YRh3O6 (Cmmm) by r2SCAN -> mean Bader charge (Y) 2.25 e, mean Bader charge (Rh) 1.35 e, mean Bader charge (O) -1.05 e
VMnAs2 (Pnnm) by r2SCAN -> mean Bader charge (V) 1.17 e, mean Bader charge (Mn) 0.88 e, mean Bader charge (As) -1.03 e
Sr2Pt3Ga5 (Ibam) by r2SCAN -> mean Bader charge (Sr) 1.40 e, mean Bader charge (Pt) -1.29 e, mean Bader charge (Ga) 0.21 e
ordered K0.5Na0.5CaCl3 (R3) by r2SCAN+rVV10 -> mean Bader charge (K) 0.86 e, mean Bader charge (Na) 0.89 e, mean Bader charge (Ca) 1.60 e, mean Bader charge (Cl) -0.83 e
LiTl2AsBr6 (R-3) by r2SCAN+rVV10 -> mean Bader charge (Li) 0.91 e, mean Bader charge (Tl) 0.74 e, mean Bader charge (As) 1.09 e, mean Bader charge (Br) -0.58 e
PtSe (R-3m) by r2SCAN+rVV10 -> mean Bader charge (Pt) -0.03 e, mean Bader charge (Se) 0.03 e
Ba3IrPt (R-3m) by r2SCAN+rVV10 -> mean Bader charge (Ba) 0.88 e, mean Bader charge (Ir) -0.93 e, mean Bader charge (Pt) -1.70 e
BaTiTeO6 (P312) by r2SCAN -> mean Bader charge (Ba) 1.72 e, mean Bader charge (Ti) 2.35 e, mean Bader charge (Te) 3.42 e, mean Bader charge (O) -1.25 e
Ti2TaC3 (Pnma) by r2SCAN -> mean Bader charge (Ti) 1.79 e, mean Bader charge (Ta) 2.08 e, mean Bader charge (C) -1.88 e
Cu2MnTe4 (Imma) by r2SCAN -> mean Bader charge (Cu) 0.25 e, mean Bader charge (Mn) 0.88 e, mean Bader charge (Te) -0.34 e
B2 VRu (Pm-3m) by r2SCAN -> mean Bader charge (V) 1.12 e, mean Bader charge (Ru) -1.12 e
Ra2CrTaO6 (Fm-3m) by r2SCAN+U -> mean Bader charge (Ra) 1.62 e, mean Bader charge (Cr) 1.90 e, mean Bader charge (Ta) 2.93 e, mean Bader charge (O) -1.34 e
C5H7ClNO4PZn (P2_1/c) by r2SCAN+rVV10 -> mean Bader charge (N) -1.37 e, mean Bader charge (H) 0.27 e, mean Bader charge (Zn) 1.35 e, mean Bader charge (C) 0.20 e, mean Bader charge (P) 3.88 e, mean Bader charge (O) -1.51 e
RbAg2NbBr8 (P-1) by r2SCAN+rVV10 -> mean Bader charge (Rb) 0.87 e, mean Bader charge (Ag) 0.51 e, mean Bader charge (Nb) 2.13 e, mean Bader charge (Br) -0.50 e
MgHfZr2 (P4/mmm) by r2SCAN -> mean Bader charge (Hf) 0.06 e, mean Bader charge (Zr) -0.53 e
Sr2PtGe3 (Pmm2) by r2SCAN -> mean Bader charge (Sr) 1.42 e, mean Bader charge (Pt) -1.32 e, mean Bader charge (Ge) -0.51 e
Rb2KSbCl6 (P2_1/c) by r2SCAN+rVV10 -> mean Bader charge (Rb) 0.87 e, mean Bader charge (K) 0.85 e, mean Bader charge (Sb) 1.71 e, mean Bader charge (Cl) -0.72 e
Sr2Al7Ge (P4mm) by r2SCAN -> mean Bader charge (Sr) 1.35 e, mean Bader charge (Al) -0.06 e, mean Bader charge (Ge) -2.25 e
HfPdCu2 (Pmmn) by r2SCAN -> mean Bader charge (Hf) 1.72 e, mean Bader charge (Pd) -0.99 e, mean Bader charge (Cu) -0.36 e
TmAu4 (I4/m) by r2SCAN -> mean Bader charge (Tm) 1.78 e, mean Bader charge (Au) -0.45 e
Y2Ir5InB2 (P4/mbm) by r2SCAN -> mean Bader charge (Y) 1.76 e, mean Bader charge (Ir) -0.85 e, mean Bader charge (In) 0.65 e, mean Bader charge (B) 0.04 e
Zr5NiPb3 (P6_3/mcm) by r2SCAN -> mean Bader charge (Zr) 1.22 e, mean Bader charge (Ni) -1.51 e, mean Bader charge (Pb) -1.53 e
ScNbMo4 (F-43m) by r2SCAN -> mean Bader charge (Sc) 1.56 e, mean Bader charge (Nb) 0.73 e, mean Bader charge (Mo) -0.57 e
Sr3MgZn8 (R3m) by r2SCAN -> mean Bader charge (Sr) 1.22 e, mean Bader charge (Mg) 1.30 e, mean Bader charge (Zn) -0.62 e
Zr4AuAs (P4/mcc) by r2SCAN -> mean Bader charge (Zr) 0.84 e, mean Bader charge (Au) -1.78 e, mean Bader charge (As) -1.56 e
HfTaMoIr (F-43m) by r2SCAN -> mean Bader charge (Hf) 1.55 e, mean Bader charge (Ta) 1.08 e, mean Bader charge (Mo) -0.53 e, mean Bader charge (Ir) -2.11 e
ordered Na1.5Li0.5SnO3 (C2/m) by r2SCAN -> mean Bader charge (Na) 0.87 e, mean Bader charge (Li) 0.91 e, mean Bader charge (Sn) 2.48 e, mean Bader charge (O) -1.41 e
Y2ScRu2 (Immm) by r2SCAN -> mean Bader charge (Y) 1.52 e, mean Bader charge (Sc) 1.24 e, mean Bader charge (Ru) -2.14 e
Li2ZnSnO4 (Pc) by r2SCAN -> mean Bader charge (Li) 0.90 e, mean Bader charge (Zn) 1.28 e, mean Bader charge (Sn) 2.36 e, mean Bader charge (O) -1.36 e
CsY(SeO3)2 (Pa-3) by r2SCAN -> mean Bader charge (Cs) 0.88 e, mean Bader charge (Y) 2.33 e, mean Bader charge (Se) 2.08 e, mean Bader charge (O) -1.23 e
Rb2K3AuP2 (P63/mmc) by r2SCAN+rVV10 -> mean Bader charge (Rb) 0.69 e, mean Bader charge (K) 0.74 e, mean Bader charge (Au) -0.76 e, mean Bader charge (P) -1.42 e
La6Sb3As2Se (C2/m) by r2SCAN+rVV10 -> mean Bader charge (La) 1.62 e, mean Bader charge (Sb) -1.61 e, mean Bader charge (As) -1.73 e, mean Bader charge (Se) -1.41 e